Formula, Symmetry, System, Functional, Remark, Result
WAlO4, "C2/m, no. 12", [100]–[010] shear strain: +1.5%, DFT (PBEsol), -, min. optical phonon freq. at Γ (imag. as negative) 155.3 cm^-1
Zr4PtCu, "Cmmm, no. 65", -, hybrid DFT (HSE06), -, min. optical phonon freq. at Γ (imag. as negative) 59.96 cm^-1
Sr4Ga2Al, "R-3m, no. 166", -, hybrid DFT (HSE06), -, min. optical phonon freq. at Γ (imag. as negative) 67.23 cm^-1
Ba2CaCl6, P-62m, on the lattice of Ba2SrCl6, DFT (r2SCAN), -, min. optical phonon freq. at Γ (imag. as negative) 54.94 cm^-1; mean clamped-ion dielectric constant 3.106; long-wavelength refractive index n_∞ averaged over polarisation directions 1.762; birefringence Δn (n_e − n_o) -0.025
Ta2MoAlN2, "P4/nmm, no. 129", -, DFT (PBEsol), -, "min. optical phonon freq. at Γ (imag. as negative) 68.32 cm^-1; ρ_ab (phonon-limited, 300 K) 15.20 μΩ-cm; phonon-limited resistivity along the c axis at room temperature 320.1 μΩ-cm; dimensionless electron–phonon coupling λ_el-ph 0.478; conduction-electron mean free path at room temperature 9.692 nm"
PdPt5Ag2, "Immm, no. 71", -1.6% axial strain in the [001] direction, EAM (force field), -, min. optical phonon freq. at Γ (imag. as negative) 67.02 cm^-1
Co, "R-3m, no. 166", -, DFT (r2SCAN), -, min. optical phonon freq. at Γ (imag. as negative) 107.1 cm^-1
NaAgF2, "P21/m, no. 11", -, DFT (r2SCAN), -, min. optical phonon freq. at Γ (imag. as negative) 64.70 cm^-1; mean clamped-ion dielectric constant 2.860; long-wavelength refractive index n_∞ averaged over polarisation directions 1.691
YPd2Al, P63/mmc, -, DFT (PBEsol), -, min. optical phonon freq. at Γ (imag. as negative) 75.97 cm^-1
CoGeN2, P63/mmc, -, DFT (r2SCAN), -, min. optical phonon freq. at Γ (imag. as negative) 78.25 cm^-1
TiV3C2N2, "I4/mmm, no. 139", -, DFT (PBEsol), -, min. optical phonon freq. at Γ (imag. as negative) 196.9 cm^-1
WAu3, "P63/mmc, no. 194", -, hybrid DFT (HSE06), -, min. optical phonon freq. at Γ (imag. as negative) -36.22 cm^-1
CH2As4, "Pm, no. 6", -, r2SCAN+D3(BJ), -, min. optical phonon freq. at Γ (imag. as negative) -87.73 cm^-1
ZrNbAs, "I4/mmm, no. 139", -0.8% (001) biaxial strain, DFT (PBEsol), -, min. optical phonon freq. at Γ (imag. as negative) 114.2 cm^-1
TiW2Co, Imm2, -, DFT (PBEsol), -, min. optical phonon freq. at Γ (imag. as negative) 112.5 cm^-1
MgTi2Mo, "P4/mmm, no. 123", -, SevenNet-0 (machine-learned potential), doubtful: it relaxed to a cell whose proportions differ from the given one's by over 8%, min. optical phonon freq. at Γ (imag. as negative) 105.3 cm^-1
BaBi2O4, "Cmcm, no. 63", -, MACE-MPA-0 (machine-learned potential), -, min. optical phonon freq. at Γ (imag. as negative) -133.6 cm^-1
MnP-type WP, -, +2% (010) biaxial strain, PET-OMat-S (machine-learned potential), -, min. optical phonon freq. at Γ (imag. as negative) 101.3 cm^-1
InGa2NAs2, Cm, -, PET-OMat-S (machine-learned potential), -, min. optical phonon freq. at Γ (imag. as negative) 59.58 cm^-1
ordered In0.5Ga0.5As0.5P0.5, "P-4m2, no. 115", -, PET-OMat-S (machine-learned potential), -, min. optical phonon freq. at Γ (imag. as negative) 51.14 cm^-1
ScZn2NiB, "P4/mmm, no. 123", -, SevenNet-0 (machine-learned potential), -, min. optical phonon freq. at Γ (imag. as negative) -198.7 cm^-1
BaAu3Si, "R3m, no. 160", -, HSE12s, -, min. optical phonon freq. at Γ (imag. as negative) 34.02 cm^-1
Fe2Al3Sn, Fd-3m, -, DFT (PBEsol), -, min. optical phonon freq. at Γ (imag. as negative) 83.43 cm^-1
Li2PtO3, "C2/m, no. 12", +2.25% axial strain in the [100] direction, DFT (PBEsol), -, min. optical phonon freq. at Γ (imag. as negative) 108.1 cm^-1; mean clamped-ion dielectric constant 5.506; long-wavelength refractive index n_∞ averaged over polarisation directions 2.347